First-principles data

| formula | space group | method | result |
|---|---|---|---|
| MnPSe3 | R-3, no. 148 | PBEsol | unit cell volume (hexagonal axes) 684.6 Å³; number of atoms in the cell 30 |
| Ba2V3O9 | P2_1, no. 4 | r2SCAN | unit cell volume (Z = 2) 417.2 Å³ |
| CdVBi2 | R-3m, no. 166 | PBEsol | cell volume V (hexagonal axes, 12 atoms) 288.0 Å³ |
| HfCuGa | P6_3/mmc, no. 194 | r2SCAN+rVV10 | volume of the unit cell 94.74 Å³; number of atoms in the cell 6 |
| InAlTe3 | Cc | r2SCAN+rVV10 | volume of the unit cell 677.4 Å³; number of formula units Z 4 |
| Y2Rh3Si | P6_3/mmc, no. 194 | PET-OMat-S (machine-learned potential) | conventional cell volume (12 atoms) 210.0 Å³ |
| KBaAs | F-43m, no. 216 | mBEEF | unit cell volume 477.8 Å³; number of atoms in the cell 12 |
| Cs2CrVS4 | Fddd, no. 70 | r2SCAN+rVV10 | unit cell volume (64 atoms) 1896 Å³ |
| MnFePd | I4mm, no. 107 | PBE | unit cell volume (6 atoms) 78.52 Å³ |
| AsPO5 | P2_12_12_1, no. 19 | r2SCAN | conventional cell volume 315.3 Å³; number of atoms in the cell 28 |
| CsBr3 | Pnma, no. 62 | r2SCAN+rVV10 | cell volume (Z = 4) 606.0 Å³; volume per atom 37.88 Å³ |
| RbHg4P3 | R-3m, no. 166 | r2SCAN | cell volume (hexagonal axes) 630.3 Å³; number of formula units Z 3 |